HSE predicts that the (10-10) facet of Zr3RhCo2Ga3 [P-62m] (18.0 Å film) (remark: doubtful: it includes the strain energy of another functional's geometry) has a surface energy of 2.3 J/m2.
r²SCAN gives Ca3Ga4O9 [Cmm2] a hole mass (along a) of 2.4 m_e and a hole mass (along c) of 12 m_e.
GGA-PBEsol gives CsRb3AuI2Cl [Pm] a volume of 44 Å³/atom.
r2SCAN with HSE06 band edges gives O vacancy in Pb5Ti5O14 [P1] (site 1a at 0.8 0.89 0.59, in the growth that favours it most) (remark: further charges may be stable) a formation energy with Fermi level at valence band top (charge +4) of 0.50 eV, a formation energy with Fermi level at valence band top (charge +3) of 1.05 eV, a formation energy with Fermi level at valence band top (charge +2) of 1.31 eV and a formation energy with Fermi level at valence band top (charge 0) of 2.43 eV.
r²SCAN gives La2Ag4Ga3Al [P-4m2] an interband ε2 (3 eV) of 7.8 and an interband ε2 (5 eV) of 7.4.
HSE predicts that the In0.25Ga0.75As/GaAs(001) heterojunction has a valence band offset (In0.25Ga0.75As less GaAs) of 0.12 eV and a conduction band offset (In0.25Ga0.75As less GaAs) of -0.24 eV.
GGA-PBEsol predicts that Mo6Ni7 [R-3m] has a density of states within about 0.4 eV of the Fermi level of 1.182 states/eV per atom.
r²SCAN predicts that Ba3Zr2TiO9 [P-3m1] has an electron Frohlich coupling of 2.43, an electron polaron binding of 192 meV, an electron polaron mass of 1.4 m_e, a hole Frohlich coupling of 3.55, a hole polaron binding of 285 meV and a hole polaron mass of 4.4 m_e.
r²SCAN predicts that Fe3Sn4 [C2/m] has a log moment slope with log volume of 0.92 and a hydrostatic bulk modulus of 82.7 GPa.
r2SCAN+rVV10 predicts that P42/nmc ZrO2(100) on P63mc AlN(11-20) has a work of separation of 2.07 J/m², a shortest distance across of 1.79 Å and an interface dipole of -1.70 eV.
r²SCAN gives Ba2Sr6Au [Fm-3m] a states at Fermi level with spin-orbit coupling of 1.03 per eV per atom.
r²SCAN predicts that Sc5Co4Ni [P4/mmm] has a magnetisation of 0.093 T and a spin polarisation at Fermi level of 26 %.